B2 CuPd was studied in LDA, where its unit cell volume equals 25.10 Å³ and its number of formula units Z equals 1. Within PET-OMat-S (machine-learned potential), HgCd₅S₅Se (P31m) is found to have a unit cell volume of 322.9 Å³ and a number of atoms in the cell of 12. Within r²SCAN, AlB₄ (P6/mmm) is found to have a unit cell volume (5 atoms) of 39.30 Å³. AlAg₃B₈ (P6/mmm) was studied in r²SCAN, where its unit cell volume (12 atoms) equals 120.7 Å³. Within PET-OMat-S (machine-learned potential), BaP (C2/m) is found to have a unit cell volume of 253.2 Å³, a number of formula units Z of 4 and a volume per atom of 31.65 Å³. Zr₂Hf₄N₅ (C2/m) was studied in PBEsol, where its unit cell volume equals 276.5 Å³, its number of atoms in the cell equals 22 and its volume per atom equals 12.57 Å³. MgRa₂Cl₆ (P2₁/c) was studied in r²SCAN+rVV10, where its unit cell volume equals 513.0 Å³ and its number of formula units Z equals 2. Within PET-OMat-S (machine-learned potential), MnCoPd2 (Pmmm) is found to have a unit cell volume of 56.20 Å³ and a number of atoms in the cell of 4. Within r²SCAN, rock-salt barium selenide (Fm3̄m) is found to have a unit cell volume (8 atoms) of 293.7 Å³. barium azide (P2₁/m) was studied in revPBE, where its unit cell volume equals 249.8 Å³, its number of atoms in the cell equals 14 and its volume per atom equals 17.84 Å³. K4CuAgSb2 (C2/m) was studied in r²SCAN+rVV10, where its unit cell volume (Z = 2) equals 519.2 Å³. Ni5Ir (C2/m) was studied in r²SCAN+rVV10, where its unit cell volume (Z = 2) equals 134.2 Å³. Within r²SCAN+rVV10, YPSe₃ (P2₁) is found to have a unit cell volume of 260.9 Å³ and a number of formula units Z of 2. AlZnCuAs₂ (Pmmm) was studied in SevenNet-l3i5 (machine-learned potential), where its unit cell volume (5 atoms) equals 102.3 Å³. Within BEEF-vdW, Pd₃Pt₂Si₄ (P3m1) is found to have a unit cell volume (Z = 1) of 149.3 Å³ and a volume per atom of 16.59 Å³. Within r²SCAN, CuPt-ordered In2PAs (R3m) is found to have a unit cell volume (hexagonal axes, 12 atoms) of 325.1 Å³. Within PBEsol, CdBe₃Se₂Te₂ (C2) is found to have a unit cell volume (Z = 2) of 349.4 Å³ and a volume per atom of 21.84 Å³. Within HSE06, AgInSrSe₃ (Cmcm) is found to have a unit cell volume (24 atoms) of 599.7 Å³. Within HSE06, Pd₃Cs₂Se₄ (Fmmm) is found to have a unit cell volume (Z = 4) of 1090 Å³. Within PBEsol+D3(BJ), ZnLiRbS₂ (C2/c) is found to have a unit cell volume (Z = 4) of 416.8 Å³. KNCO (R3m) was studied in PET-OMAD-S (machine-learned potential), where its unit cell volume (hexagonal axes, Z = 3) equals 238.9 Å³. CuCo₃NbTa (R3m) was studied in r²SCAN+SOC, where its unit cell volume (hexagonal axes, 18 atoms) equals 227.1 Å³ and its volume per atom equals 12.62 Å³. fcc copper was studied in PBE, where its unit cell volume equals 47.39 Å³ and its number of atoms in the cell equals 4. Within PET-OMat-S (machine-learned potential), Sn₂CdPbTeSe₃ (Pmmm) is found to have a unit cell volume of 228.4 Å³ and a number of formula units Z of 1.